{"formula": "K2Cu(SeO4)2", "sg": "No. 2", "xc": "r2SCAN meta-GGA", "conduction-band density-of-states effective mass [m_e]": 8.1, "effective conduction band density of states (300 K) [per cm³]": 5.8e+20, "E(next same-spin CB) − E(lowest CB) [eV]": 2.48, "energy of the opposite-spin conduction band minimum above the CBM [eV]": 1.80, "hole mass [m_e]": 12, "hole density-of-states effective mass [m_e]": 8.5}
{"formula": "Sn2S", "sg": "No. 74", "xc": "r2SCAN meta-GGA", "heat of formation [eV atom⁻¹]": -0.1}
{"formula": "MoW3SSe7", "sg": "No. 156", "xc": "HSE06+D3(BJ)", "remark": "doubtful: it includes the strain energy of another functional's geometry", "heat of formation [eV atom⁻¹]": -0.7}
{"formula": "wurtzite ZnO", "sg": "P63mc", "case": "Mg on Zn's site next to N on O's site", "xc": "HSE06 hybrid DFT", "binding energy E_b (isolated defects minus complex) for (Mg_Zn-N_O)^{0} from Mg_Zn^{0} + N_O^{0} [eV]": -0.17, "binding energy E_b (isolated defects minus complex) for (Mg_Zn-N_O)^{-} from Mg_Zn^{0} + N_O^{-} [eV]": -0.34}
{"formula": "Ba2Au3GaAl4", "sg": "No. 115", "xc": "r2SCAN meta-GGA", "unscreened Drude plasma energy [eV]": 4.29, "minimum principal-axis bare plasma energy ħω_p,min [eV]": 2.53, "lowest plasmon excitation energy [eV]": 11.50, "−Re(ε)/Im(ε) at a wavelength of 633 nm": 0.53, "solar absorptance α_s (opaque) [%]": 37, "daylight transmittance of a 10 nm film [%]": 29}
{"formula": "KNaFeSi4O10", "sg": "P-1", "xc": "r2SCAN+U", "11 component of the elastic stiffness tensor in Voigt notation [GPa]": 168, "12 component of the elastic stiffness tensor in Voigt notation [GPa]": 33.1, "13 component of the elastic stiffness tensor in Voigt notation [GPa]": 33.4, "22 component of the elastic stiffness tensor in Voigt notation [GPa]": 51.6, "23 component of the elastic stiffness tensor in Voigt notation [GPa]": 41.4, "33 component of the elastic stiffness tensor in Voigt notation [GPa]": 143}
{"formula": "Fm-3m HgF2(110) on Cmm2 V2MoO8(010)", "xc": "r2SCAN+rVV10 with HSE06 band edges", "valence band offset (film relative to the substrate) [eV]": -0.70, "conduction band offset (film relative to the substrate) [eV]": -0.16}
{"formula": "LiCuSbO4", "sg": "No. 74", "xc": "r2SCAN meta-GGA", "m_e* [m_e]": 4.10}